DFT results

compound; space group; method; Ba-5d N(EF) per eV per Ba atom; Ni-3d N(EF) per eV per Ni atom; Sb-5s N(EF) per eV per Sb atom; Sb-5p N(EF) per eV per Sb atom
BaNi2Sb2; I4/mmm; DFT-r2SCAN; 0.47; 0.63; 0.036; 0.38